compound & space group & theory & result \\
\hline
VAs & Cmcm & r2SCAN & resistivity × MFP, worst axis 39.9 ×10⁻¹⁶ Ω m² \\
NiAuGa$_{4}$ & P4/mmm & r2SCAN & resistivity × MFP, worst axis 13.7 ×10⁻¹⁶ Ω m² \\
TmSc$_{2}$Cu & Pnma & r2SCAN & resistivity × MFP, worst axis 53.6 ×10⁻¹⁶ Ω m² \\
YGa$_{4}$Al & Pmma & r2SCAN & resistivity × MFP, worst axis 15.6 ×10⁻¹⁶ Ω m² \\
YZr4N4 & I4/m & r2SCAN & resistivity × MFP, worst axis 19.0 ×10⁻¹⁶ Ω m² \\
Pu$_{2}$Ir$_{5}$B$_{4}$ & Fmmm & r2SCAN & resistivity × MFP, worst axis 99.1 ×10⁻¹⁶ Ω m²; spin polarization of the current -23 % \\
Y$_{2}$PdS & Cmcm & r2SCAN & resistivity × MFP, worst axis 63.6 ×10⁻¹⁶ Ω m² \\
CaCoGa3 & I4mm & r2SCAN & resistivity × MFP, worst axis 22.6 ×10⁻¹⁶ Ω m² \\
Sr2Rh3Ge & R-3m & r2SCAN & resistivity × MFP, worst axis 18.7 ×10⁻¹⁶ Ω m² \\
Ta$_{6}$NbW & Cmmm & r2SCAN & resistivity × MFP, worst axis 6.62 ×10⁻¹⁶ Ω m² \\
La$_{4}$Ga & P-42$_{1}$c & r2SCAN & resistivity × MFP, worst axis 35.5 ×10⁻¹⁶ Ω m² \\
Pd$_{3}$Bi$_{2}$Sb$_{2}$ & C2/m & r2SCAN & resistivity × MFP, worst axis 20.0 ×10⁻¹⁶ Ω m² \\
SrIr$_{2}$Ga$_{9}$ & P6/mmm & r2SCAN & resistivity × MFP, worst axis 38.6 ×10⁻¹⁶ Ω m² \\
Ta$_{4}$Nb$_{5}$V & P4/mmm & r2SCAN & resistivity × MFP, worst axis 12.3 ×10⁻¹⁶ Ω m² \\
Y$_{5}$TiN$_{6}$ & C2/m & r2SCAN & resistivity × MFP, worst axis 30.1 ×10⁻¹⁶ Ω m² \\
La$_{2}$CuGe$_{3}$ & Pmm2 & r2SCAN & resistivity × MFP, worst axis 26.0 ×10⁻¹⁶ Ω m²; spin polarization of the current 8 % \\